Calculated properties

LaNi2In [Pmma] was studied in r2SCAN, where its crystallographic density Dx equals 7.97 g/cm3, its atomization energy per atom equals 4.33 eV atom⁻¹ and its electronic DOS g(EF) equals 0.52 per eV per atom.
Within PBEsol, PbGe4Se5 [#139] is found to have a crystallographic density Dx of 6.402 g/cm3, an average nearest-neighbor distance of 2.718 Å, an a-axis lattice constant of 4.034 Å, a unit cell dimension c of 28.46 Å and a mean distance d_avg of the 6 nearest atoms from the Ge site of 2.836 Å.
Within PBE, Mn6Na5As6 [#35] is found to have a crystallographic density Dx of 4.23 g/cm3, an energy relative to the most stable decomposition products of 25 meV/atom, an atomization energy per atom of 3.11 eV atom⁻¹ and an electronic DOS g(EF) of 0.28 per eV per atom.
NiBaN [#63] was studied in r²SCAN+rVV10, where its crystallographic density Dx equals 5.70 g/cm3, its atomization energy per atom equals 4.56 eV atom⁻¹ and its electronic DOS g(EF) equals 0.29 per eV per atom.
CsSbOF4 [#74] was studied in r2SCAN, where its crystallographic density Dx equals 4.29 g/cm3 and its atomization energy per atom equals 3.95 eV atom⁻¹.
Within r2SCAN, SnIrYb [#189] is found to have a crystallographic density Dx of 12.86 g/cm3, an energy relative to the most stable decomposition products of 7 meV/atom, an atomization energy per atom of 4.90 eV atom⁻¹ and an electronic DOS g(EF) of 0.93 per eV per atom.
Ga3Ba3Si2AsO14 [#150] was studied in PBEsol, where its crystallographic density Dx equals 5.22 g/cm3.
Li5Mn4O10 [P1] was studied in r²SCAN+U, where its crystallographic density Dx equals 4.10 g/cm3 and its energy relative to the most stable decomposition products equals 18 meV/atom.
CsLi4GaO4 [C2221] was studied in PBE, where its crystallographic density Dx equals 3.81 g/cm3, its energy relative to the most stable decomposition products equals 51 meV/atom and its atomization energy per atom equals 4.01 eV atom⁻¹.
Within r²SCAN+U, SnCaF6 [#148] is found to have a crystallographic density Dx of 3.31 g/cm3.
In experiments on KN5 (phase not stated), the density is 2.002 g/cm³ (single crystal, 150 K, X-ray diffraction). KN5 [#63] was studied in r2SCAN, where its crystallographic density Dx equals 1.83 g/cm3 and its atomization energy per atom equals 4.10 eV atom⁻¹.
CdLi2Ge [#216] was studied in r2SCAN, where its crystallographic density Dx equals 4.96 g/cm3, its energy relative to the most stable decomposition products equals 8 meV/atom and its atomization energy per atom equals 2.35 eV atom⁻¹.
Nb2CoRhB2 [P21/m] was studied in r2SCAN, where its crystallographic density Dx equals 8.83 g/cm3, its atomization energy per atom equals 6.46 eV atom⁻¹ and its electronic DOS g(EF) equals 0.69 per eV per atom.
VB3O7 [#1] was studied in r2SCAN, where its crystallographic density Dx equals 2.42 g/cm3 and its atomization energy per atom equals 6.40 eV atom⁻¹.
Within r2SCAN, KAlBO3F [#150] is found to have a crystallographic density Dx of 2.52 g/cm3 and an atomization energy per atom of 5.83 eV atom⁻¹.
In the lab, VBaS3 (hexagonal, P63/mmc) shows a density of 4.28 g/cm³ (X-ray diffraction). Within r2SCAN, orthorhombic VBaS3 [#36] is found to have a crystallographic density Dx of 4.05 g/cm3, an energy relative to the most stable decomposition products of 7 meV/atom and an atomization energy per atom of 4.77 eV atom⁻¹.